Q: What does MS-B86bl give for Au3 Ce1 Li2 (P4/mmm)?
A: The unit cell volume is 105.0 Å³ and the number of atoms in the cell is 6.

Q: What does DFT (PBEsol) give for fluorite-type CoSi2 (Fm-3m)?
A: The unit cell volume (Z = 4) is 149.9 Å³.

Q: What does DFT (r2SCAN) give for Li1 N2 Ni1 Sr2 (Pmmm)?
A: The unit cell volume (Z = 1) is 104.3 Å³.

Task: estimate the PET-OMAD-S (machine-learned potential) result for Be3 Cd1 Se2 Te2 (Pm).
Answer: unit cell volume (8 atoms) 177.3 Å³

Task: estimate the DFT-LDA result for Al6 As2 P1 Sb3 (Pm).
Answer: unit cell volume 297.0 Å³, number of atoms in the cell 12 and volume per atom 24.75 Å³

Task: estimate the hybrid DFT (HSE06) result for Cd1 Se4 Sn3 (P4/mmm).
Answer: unit cell volume (Z = 1) 210.0 Å³ and volume per atom 26.24 Å³

Task: estimate the DFT (r2SCAN) result for Hf7 N4 Ta1 (P3m1).
Answer: unit cell volume (12 atoms) 182.0 Å³

Task: estimate the DFT (PBEsol) result for N4 Nb1 Zr3 (Cmmm).
Answer: unit cell volume 183.1 Å³ and number of atoms in the cell 16

Q: What does r2SCAN+U give for K4CdNp3O12 (Im-3m)?
A: The unit cell volume is 614.8 Å³ and the number of formula units Z is 2.

Task: estimate the DFT (r2SCAN) result for Ga3 Pd5 Pt2 (C2/m).
Answer: unit cell volume 294.8 Å³ and number of formula units Z 2

Task: estimate the DFT-LDA result for Pb1 Se2 Sn1 (P4mm).
Answer: unit cell volume 102.3 Å³ and number of atoms in the cell 4

Task: estimate the DFT (PBEsol) result for Hg1 Mg3 Se4 (Pmm2).
Answer: unit cell volume 214.5 Å³, number of formula units Z 1 and volume per atom 26.81 Å³

Task: estimate the r2SCAN+rVV10 result for Cs2 Dy2 S6 U1 (C2/m).
Answer: unit cell volume (Z = 2) 684.0 Å³ and volume per atom 31.09 Å³

Q: What does PET-OMAD-S (machine-learned potential) give for cubic Cu$_{2}$Se (Fm$\bar{3}$m)?
A: The unit cell volume is 186.8 Å³, the number of atoms in the cell is 12 and the volume per atom is 15.57 Å³.

Q: What does r2SCAN+D3(BJ) give for C$_{12}$H$_{10}$CuN$_{12}$ (P$\bar{1}$)?
A: The unit cell volume (Z = 1) is 362.3 Å³ and the volume per atom is 10.35 Å³.

Q: What does PET-OMat-S (machine-learned potential) give for Bi1 Sb1 Se1 Te2 (Cm)?
A: The unit cell volume (20 atoms) is 689.1 Å³ and the volume per atom is 34.45 Å³.

Q: What does DFT (r2SCAN) give for Nb1 Ta5 (P2/m)?
A: The unit cell volume (Z = 1) is 108.3 Å³ and the volume per atom is 18.04 Å³.

Q: What does DFT (r2SCAN) give for Al6 Co1 Ir2 Ti3 (Cmmm)?
A: The unit cell volume (24 atoms) is 347.7 Å³ and the volume per atom is 14.49 Å³.

Q: What does DFT (r2SCAN) give for RbBeCmF6 (P21/m)?
A: The unit cell volume is 263.5 Å³ and the number of atoms in the cell is 18.

Task: estimate the r2SCAN+D4 result for Ge1 Te2 (P4$_{2}$/nmc).
Answer: unit cell volume 792.2 Å³ and number of formula units Z 8

Q: What does vdW-DF give for CsCl-type LaTl (Pm-3m)?
A: The unit cell volume (Z = 1) is 67.32 Å³ and the volume per atom is 33.66 Å³.

Q: What does MS2 give for lawsonite (CaAl$_{2}$Si$_{2}$O$_{7}$(OH)$_{2}$·H$_{2}$O) (Cmcm)?
A: The unit cell volume is 674.9 Å³, the number of formula units Z is 4 and the volume per atom is 8.880 Å³.

Task: estimate the DFT (r2SCAN) result for As2 S6 Zr1 (P4$_{2}$/m).
Answer: unit cell volume 500.8 Å³ and number of atoms in the cell 18

Q: What does HSE12s give for Pb3 Si5 (Pmm2)?
A: The unit cell volume (8 atoms) is 211.4 Å³ and the volume per atom is 26.43 Å³.